BaRhIr$_2$Ga$_4$ in R$\bar{3}$m by r²SCAN => unscreened plasma energy of the conduction electrons 3.90 eV, lowest principal unscreened plasma frequency 2.05 eV, position of the lowest plasmon resonance 12.90 eV, solar energy absorption of an opaque layer 45 %, light transmittance τ$_v$ of a 10 nm layer 28 %, width of the energy range where the principal components of Re ε differ in sign 0.00 eV
MgIrPdZn in F-43m by r²SCAN => elastic modulus c$_{11}$ 219 GPa, elastic modulus c$_{12}$ 134 GPa, elastic modulus c$_{44}$ 99.0 GPa
amorphous WO3, interstitial O, mean over sites by HSE (remark: this method failed its lab check; a learned potential made the glass) => (0/2−) defect level above the top of the valence band 2.06 eV, (0/2−) defect level below the bottom of the conduction band 1.71 eV, (1+/2−) defect level above the top of the valence band 2.06 eV, (1+/2−) defect level below the bottom of the conduction band 1.71 eV
Fe$_5$Co$_2$ in I4/mmm by r²SCAN => ε′(633 nm) -1.4, ε$_2$ at 633 nm 19
LuHfTaN$_4$ in P2$_1$/c by r²SCAN => crystallographic density D$_x$ 11.86 g/cm^3, cohesive energy of the solid 7.13 eV per atom
La$_2$IrNi in R3m by rVV10 => minimum optical phonon frequency ω$_{min}$ at the Γ point (imaginary modes negative) 58.25 cm^-1
CaLaY$_2$Bi$_4$ in P2/m by r2SCAN+rVV10 => plasma frequency 2.70 eV, rms band velocity at the Fermi level 4.88 ×10⁵ m/s, interconnect figure of merit ρλ 36.0 ×10⁻¹⁶ Ω m², ω$_p$,min 2.43 eV, maximum plasma energy ħω_p 2.83 eV, resistivity–mean free path product along the best axis 33.1 ×10⁻¹⁶ Ω m²
amorphous Zr$_{18.18}$Al$_{18.18}$O$_{63.64}$, chlorine in an interstitial position, site-averaged by HSE (remark: this method failed its lab check; a learned potential made the glass) => (1+/0) defect level above the top of the valence band 2.06 eV, (1+/0) defect level below the bottom of the conduction band 3.21 eV, (0/1−) defect level above the top of the valence band 1.14 eV, (0/1−) defect level below the bottom of the conduction band 4.13 eV, (1+/1−) defect level above the top of the valence band 1.60 eV, (1+/1−) defect level below the bottom of the conduction band 3.67 eV
La$_2$Pd$_3$AuGa$_4$ in P$\bar{4}$m2 by r²SCAN => B$_0$ 106 GPa
BiNbO$_4$(010)/TiO$_2$(101) (I4$_1$/amd) stack by r2SCAN+rVV10 => work of interfacial separation 0.319 J m⁻², closest atomic contact across the interface 2.63 angstrom, interface dipole potential step ΔV -0.105 eV
Mo(110) on Y2Si2O7(110) (thortveitite structure) by r2SCAN+rVV10 with HSE06 band edges => n-type barrier height 1.95 eV
Ag2HgSiTe2Se2 in C2 by r2SCAN+rVV10 => mean Ag Bader volume 23.4 Å3, mean Hg Bader volume 28.1 Å3, mean Si Bader volume 12.5 Å3, mean Te Bader volume 36.1 Å3, mean Se Bader volume 30.7 Å3
Ba5CrN5 in C2/m, at 300 K by r2SCAN+rVV10 => median heat-carrier speed in the least thermally conductive direction 1.1 km s⁻¹, median lifetime of heat-carrying phonons along the direction of lowest thermal conductivity 36 ps
Hf$_3$Pd$_2$Zn in P4mm by r²SCAN => total spin moment (SOC included) 0.51 μB per formula unit
CoSi$_2$(110)/AgInTe$_2$(110) stack by r2SCAN+rVV10 => closest atomic contact across the interface 2.49 angstrom, interface dipole potential step ΔV 0.46 eV
BaCuZn$_2$ in R$\bar{3}$m by r²SCAN => DOS(E$_F$) 0.63 per eV per atom
Li$_2$ZnSnSe$_4$ in Pc, r²SCAN-relaxed geometry by QSGW => theoretical lowest direct bandgap 3.63 eV; vs measured: band gap 1.87 eV (monoclinic)
Gd$_6$FeSb$_2$(10$\bar{1}$0) in P$\bar{6}$2m by r²SCAN => work function 3.23 eV
Ti$_3$O$_3$N$_2$ in Cmcm, chromium dopant on a titanium site, Wyckoff position 8f (0, 0.14, 0.55) by HSE => (2+/1+) defect level above the top of the valence band 0.31 eV, (2+/1+) defect level below the bottom of the conduction band 2.42 eV, (1+/0) defect level above the top of the valence band 0.74 eV, (1+/0) defect level below the bottom of the conduction band 2.00 eV, (0/1−) defect level above the top of the valence band 1.14 eV, (0/1−) defect level below the bottom of the conduction band 1.59 eV
Sc2YAlN4 in P3m1 by GGA-PBEsol => static dielectric constant ε$_0$ 14.3
MoSi2-type Au$_2$Al, (110) in-plane biaxial strain of +2% by EAM (force field) => total energy per atom referenced to zero strain 6.941 meV/atom, direction-averaged in-plane stress σ$_{ip}$ (positive for tension) 3.028 GPa
LaInAl3 in Imma by r²SCAN => elastic modulus c$_{11}$ 108 GPa, elastic modulus c$_{12}$ 44.9 GPa, elastic modulus c$_{13}$ 46.9 GPa, elastic modulus c$_{22}$ 112 GPa, elastic modulus c$_{23}$ 34.4 GPa, elastic modulus c$_{33}$ 129 GPa
AgIn$_2$AsS$_2$ in I$\bar{4}$m2 by r2SCAN+rVV10 shifted to the HSE06 gap => theoretical onset–gap separation (E$_{onset}$ − E$_{gap}$) 0.02 eV, photon energy hν at the 10 per micron onset of direct absorption 2.32 eV, direct absorption coefficient at 589 nm 7.6 per μm, ideal solar cell efficiency for a 0.5 μm thick absorber with direct absorption only 25.1 %
interface of Ga$_{0.5}$In$_{0.5}$As with CdS, pseudomorphic on InP(110) by HSE06 + spin-orbit coupling (remark: this method failed a lab check: barrier for electrons) => conduction band lineup (CdS measured from Ga0.5In0.5As) 0.0503 eV